Calculated properties

Task: estimate the PBEsol result for CaLiLuIn in F4̄3m (remark: without LO-TO splitting).
Answer: ω_max(Γ) 274 1/cm